formula & space group & system & functional & remark & result & observed \\
\hline
Pt3Sc2Si2 & Pbam & (201) slab, top layer Si, then Sc & r²SCAN & - & surface energy 1.71 J/m2 & - \\
V2SeS3H2 & Pm & - & r2SCAN+D3(BJ) & doubtful & mean electron effective mass 0.93 m_e & - \\
GaLaSe2 & Cm & - & r2SCAN and r2SCAN+rVV10 & - & electronic permittivity 11.5; ionic permittivity 10.5; refractive index 3.40; birefringence 0.341; reflectance below the gap 0.297; electronic polarisability 18.4 Å³ per formula unit & - \\
BiAu3Ca & Cmcm & - & r²SCAN & - & unscreened plasma energy of free electrons 4.72 eV; least unscreened plasma energy over polarisations 4.10 eV; lowest plasmon 10.78 eV; plasmonic quality −ε1/ε2 at 633 nm 0.46; sunlight absorbed by an opaque piece 33 %; daylight through a 10 nm film 29 % & - \\
Sn3Ca4Sr3N2 & Cmmm & - & r²SCAN & - & elastic constant (C44) 30.6 GPa; elastic constant (C55) 49.9 GPa; elastic constant (C66) 37.2 GPa & - \\
CaZr2Ir2 & I4/mmm & -3% biaxial strain in the (001) plane & PET-OMAD-S (machine-learned potential) & - & volume 21.2 Å³/atom & - \\
CoMn5Ti6 & Immm & - & r²SCAN & - & Curie temperature 740 K; mean field temperature 943 K; Curie Weiss temperature 929 K & - \\
NiLaGe3 & I4mm & - & r²SCAN & without LO-TO splitting & highest zone-center phonon frequency 243 cm-1 & - \\
CrHg3O4S2 & P21/c & - & r²SCAN & - & energy above hull 183 meV/atom; cohesive energy 3.17 eV/atom; density 6.93 g/cm³; formation energy with spin-orbit coupling -0.960 eV/atom & density 7.13 g/cm³ (edoylerite) \\
NpGaIn2Br6 & R3 & - & r2SCAN+rVV10 & - & volume 35.4 Å³/atom & - \\
Sc2Se2S & Immm & at 600 K & r²SCAN & - & median free path (heat carriers) 16 nm; median speed (heat carriers) 2.8 km/s; median lifetime (heat carriers) 5.4 ps & - \\
Al(IO3)3 & P63 & holes & r2SCAN + SOC & The holes are so heavy that they may hop rather than move in bands, which the calculation assumes & Seebeck coefficient at 900 K (doping 1e+18 per cm³) 840 μV/K; Seebeck coefficient at 900 K (doping 1e+19 per cm³) 642 μV/K; Seebeck coefficient at 900 K (doping 1e+20 per cm³) 444 μV/K; Seebeck coefficient at 900 K (doping 1e+21 per cm³) 246 μV/K & - \\
monolayer WSSe (Se side down) on Mo(110) & - & - & r2SCAN+rVV10 with HSE06 band edges & this method failed a lab check: a barrier's change between two contacts, against spectra & electron barrier 0.891 eV; hole barrier 1.039 eV & - \\
Ga2ZnTeSe3 & P1 & negative charge carriers (e⁻) & r2SCAN + SOC & - & highest power factor over relaxation time (with a coefficient of at least 100 microvolt per K, 300 K) 3.3 ×10¹⁰ W/(m K² s); highest power factor over relaxation time (with a coefficient of at least 100 microvolt per K, 600 K) 12 ×10¹⁰ W/(m K² s); highest power factor over relaxation time (with a coefficient of at least 100 microvolt per K, 900 K) 36 ×10¹⁰ W/(m K² s) & - \\
Pb2Ge3Si3 & Pm & - & PBEsol & - & transverse speed of sound in a polycrystal 2.357 km/s; elastic Debye temperature 265.6 K & - \\
monolayer BiOCl on NbSe2 & - & - & r2SCAN+rVV10 with HSE06 band edges & this method failed a lab check: a barrier's change between two contacts, against spectra & hole barrier 2.46 eV & - \\